First-principles data

crystal & symmetry & system & method & remark & theoretical gap at face [eV] \\
\hline
Ba1 Pd1 Te1 & P6$_3$/mmc, No. 194 & (10$\bar{1}$2) face, terminated by PdTe over 2 Ba & r²SCAN+rVV10 & - & 0.26 \\
Tl2CdSnTe4 & I-42m & (110) surface, ending in half a plane of Tl over Te & r²SCAN+rVV10 & - & 0.53 \\
Ca2 Cr1 N3 & P$\bar{1}$, No. 2 & (010) face, terminated by Ca over N & r²SCAN & The ionisation energy lies outside the usual range, so it may be wrong & 0.70 \\
Hf3 O12 Y4 & P$\bar{1}$, No. 2 & (001) face, terminated by 2 O over Hf & r²SCAN & - & 4.48 \\
C$_{10}$H$_{12}$Br$_4$N$_2$Pb & C2/m, No. 12 & (010) face, terminated by half a plane of Br over 4 H & r²SCAN+rVV10 & - & 0.74 \\
Cu1 S2 Y1 & P2$_1$2$_1$2$_1$, No. 19 & (001) face, terminated by S over YCu & r²SCAN & - & 1.34 \\
B5 La1 O10 Zn1 & P2$_1$/c, No. 14 & (10$\bar{2}$) face, terminated by LaO over BO & r²SCAN & - & 4.91 \\
Na2CrO4·4H2O & P21/c & (001) surface, ending in half a plane of Na over H, O, O, H, NaOH, O2H2, OH, H, H, 2 O, Cr, Cr, 2 O, H, H, OH, O2H2, NaOH, H, O, O, H, 2 Na and H & r²SCAN & - & 3.53 \\
Ge1 N3 Sr3 & R$\bar{3}$, No. 148 & (10$\bar{1}$1) face, terminated by Sr over N & r²SCAN & - & 0.43 \\
C13H10CdFNO5 & P-1 & (-111) surface, ending in O (out of C2O2) over CHO (out of C2H5O2F), CH4OF (out of C2H5O2F), C2O (out of C2O2) and 2 C & r²SCAN+rVV10 & - & 2.68 \\